Computed values

We ran r2SCAN with HSE06 band edges on Si on the Al site in orthorhombic Al1 Ga2 N3 (Imm2) (at the defect's most favorable μ limit) and found that its defect formation energy at mid-gap is -0.57 eV. When K on the Ba site in rhombohedral Ba6 Nb4 O18 Sn1 (R-3m) (6c site (0, 0, 0.36), most favorable growth conditions for this defect) is calculated with r2SCAN with HSE06 band edges (remark: further charges may be stable), the defect formation energy at mid-gap is -0.08 eV. When Al on the Be site in orthorhombic Be1 Te2 Zn1 (Pmn2_1) (at the defect's most favorable μ limit) is calculated with r2SCAN+rVV10 with HSE06 band edges, the defect formation energy at mid-gap is 0.69 eV. When a La vacancy in monoclinic La1 Sb3 Te6 (P2_1/m) (at the defect's most favorable μ limit) is calculated with r2SCAN+rVV10 with HSE06 band edges, the defect formation energy at mid-gap is 0.33 eV. We ran r2SCAN+rVV10 with HSE06 band edges on a Pt vacancy in orthorhombic Pt3 Rb2 S4 (Fmmm) (8e site at (0.25, 0.25, 0), most favorable growth conditions for the defect) (remark: further charges may be stable) and found that its defect formation energy at mid-gap is 1.17 eV. We ran r2SCAN with HSE06 band edges on a S vacancy in triclinic Ga1 Lu5 S9 (P-1) (most favourable growth environment for this defect, position 2i, (x, y, z) = (0.09, 0.98, 0.81)) (remark: further charges may be stable) and found that its defect formation energy at mid-gap is 2.66 eV. When Sm on the Mg site in orthorhombic magnesium orthoborate (Pnnm) (Wyckoff 4f, x = 0, y = 0.5, z = 0.19, most favourable chemical potentials for this defect) is calculated with r2SCAN with HSE06 band edges (remark: further charges may be stable), the defect formation energy at mid-gap is 1.14 eV. We ran r2SCAN with HSE06 band edges on Ni on the Ga site in luzonite-type InGa3P4 (at the defect's most favorable μ limit) and found that its defect formation energy at mid-gap is 1.33 eV. When Zn on the Mg site in monoclinic Mg1 Se3 Zn2 (Cc) (at the defect's most favorable μ limit) is calculated with r2SCAN with HSE06 band edges, the defect formation energy at mid-gap is -0.03 eV. When interstitial K in K3Ag3As2 (R-3m) (in the growth that favours it most) is calculated with r2SCAN+rVV10 with HSE06 band edges, the defect formation energy at mid-gap is 1.53 eV. When Sb on the Te site in orthorhombic Pt1 Sn1 Te1 (Pca2_1) (at the defect's most favorable μ limit) is calculated with r2SCAN with HSE06 band edges, the defect formation energy at mid-gap is 0.50 eV. When a Bi vacancy in orthorhombic BWO (Pca2_1) (Wyckoff position 4a at (0.02, 0.08, 0), chemical potentials most favourable to the defect) is calculated with r2SCAN with HSE06 band edges, the defect formation energy at mid-gap is 3.08 eV. When N vacancy in Li2Mg2P3O9N (P213) (in equilibrium with the phases into which the crystal would decompose) is calculated with r2SCAN with HSE06 band edges, the defect formation energy at mid-gap is 3.34 eV. When Bi vacancy in Bi4SiTe7 (P-3m1) (site 2d at 1/3 2/3 0.15, in the growth that favours it most) is calculated with r2SCAN+rVV10 with HSE06 band edges (remark: further charges may be stable; By its imaginary polar vibration the perfect crystal would distort at 0 K, and these numbers are for the undistorted form), the defect formation energy at mid-gap is 0.32 eV. When Zr on Rh's site in NaRhZrO4 (Imma) (in the growth that favours it most) is calculated with r2SCAN with HSE06 band edges, the defect formation energy at mid-gap is 0.44 eV. When F on O's site in Sr2RhSbO6 (P21/c) (site 4e at 0.19 0.21 0.46, in the growth that favours it most) is calculated with r2SCAN with HSE06 band edges (remark: further charges may be stable), the defect formation energy at mid-gap is 1.17 eV. We ran r2SCAN with HSE06 band edges on Fe on Sn's site in MgBeSn2P4 (I-4) (site 2b at 0 0 0.5, in the growth that favours it most) and found that its defect formation energy at mid-gap is 2.08 eV. We ran r2SCAN with HSE06 band edges on Zr on In's site in In2S3 (R-3c) (in the growth that favours it most) (remark: further charges may be stable) and found that its defect formation energy at mid-gap is -0.57 eV. We ran r2SCAN with HSE06 band edges on Na on the Cu site in monoclinic Cu4 Na2 S3 (C2/m) (most favourable growth environment for this defect, position 4i, (x, y, z) = (0.47, 0, 0.87)) and found that its defect formation energy at mid-gap is 1.08 eV. When a Ca vacancy in orthorhombic Ca3 N3 V1 (Cmcm) (4c site (0, 0.11, 0.25), most favorable growth conditions for this defect) is calculated with r2SCAN with HSE06 band edges (remark: further charges may be stable), the defect formation energy at mid-gap is 2.60 eV. We ran r2SCAN with HSE06 band edges on an O vacancy in rooseveltite (bismuth(III) arsenate) (4e site at (0.36, 0.6, 0.03), most favorable growth conditions for the defect) and found that its defect formation energy at mid-gap is 0.72 eV. When Rh vacancy in BaRh2Ge4S6 (Pbca) (in the growth that favours it most) is calculated with r2SCAN with HSE06 band edges, the defect formation energy at mid-gap is 2.40 eV. When Ce on the Lu site in orthorhombic lutetium molybdate (at the defect's most favorable μ limit) is calculated with r2SCAN with HSE06 band edges, the defect formation energy at mid-gap is -0.06 eV.